Simulation summary

## Al5In2N4As3 (No. 160)
DFT-r2SCAN results
volume of the unit cell (hexagonal axes, Z = 3): 677.5 Å³
volume per atom: 16.13 Å³

## CuPd5Ti4 (No. 123)
DFT-r2SCAN results
volume of the unit cell (Z = 1): 152.1 Å³

## AlCoRuHf (No. 44)
DFT-PBEsol results
volume of the unit cell: 112.8 Å³
number of formula units Z: 2

## Heusler MnNi2Ge (No. 225)
DFT-r2SCAN results
volume of the unit cell (16 atoms): 191.8 Å³
volume per atom: 11.99 Å³

## Zn5CdS5Se (No. 156)
optB86b-vdW results
volume of the unit cell: 254.3 Å³
number of atoms in the cell: 12

## U2TcC2 (I4/mmm)
DFT-r2SCAN results
volume of the unit cell (10 atoms): 149.6 Å³

## Sc2InGaS6 (P-6m2)
DFT-PBEsol results
volume of the unit cell: 215.9 Å³
number of formula units Z: 1

## Rh2ScLuTe2 (No. 115)
SCAN+rVV10 results
volume of the unit cell (Z = 1): 124.4 Å³
volume per atom: 20.73 Å³

## YNbO4 (P2/c)
DFT-r2SCAN results
volume of the unit cell (Z = 2): 146.7 Å³

## BiSb3Si6S18 (No. 143)
PET-MAD-S 1.6 (machine-learned potential) results
volume of the unit cell (28 atoms): 753.2 Å³

## Ir2TiHfY (No. 119)
DFT-r2SCAN results
volume of the unit cell (10 atoms): 204.5 Å³

## IrCa2B (No. 160)
DFT-PBEsol results
volume of the unit cell (hexagonal axes, Z = 3): 264.9 Å³

## Pd2Nb (No. 71)
DFT-PBEsol results
volume of the unit cell (6 atoms): 91.52 Å³
volume per atom: 15.25 Å³

## AlIn2GaN4 (No. 82)
DFT-PBEsol results
volume of the unit cell: 207.8 Å³
number of formula units Z: 2
volume per atom: 12.99 Å³

## Al4NiEr (No. 63)
DFT-r2SCAN results
volume of the unit cell: 402.2 Å³
number of atoms in the cell: 24

## TiAl3-type InPd3
DFT-r2SCAN results
volume of the unit cell: 127.9 Å³
number of formula units Z: 2
volume per atom: 15.98 Å³

## Pb2SnTiO6 (Amm2)
DFT-PBE results
volume of the unit cell (20 atoms): 297.8 Å³

## KZn(HPO4)(H2PO4)·H2O (No. 2)
r2SCAN+rVV10 results
volume of the unit cell: 390.6 Å³
number of atoms in the cell: 36

## Ta2Ti2MgN6 (No. 5)
DFT-r2SCAN results
volume of the unit cell: 236.5 Å³
number of formula units Z: 2

## LuTe (No. 187)
DFT-r2SCAN results
volume of the unit cell: 55.27 Å³
number of atoms in the cell: 2
volume per atom: 27.64 Å³

## CaMg6ZrB4 (P3m1)
DFT-PBEsol results
volume of the unit cell (12 atoms): 200.3 Å³

## Zn3CdMg2Se6 (No. 156)
WC results
volume of the unit cell (Z = 1): 301.2 Å³
volume per atom: 25.10 Å³

## Au2ScYGe2 (No. 156)
DFT-r2SCAN results
volume of the unit cell: 118.6 Å³
number of formula units Z: 1

## NbCs2Cl4Br2 (No. 139)
vdW-DF-cx results
volume of the unit cell: 532.0 Å³
number of formula units Z: 2
volume per atom: 29.56 Å³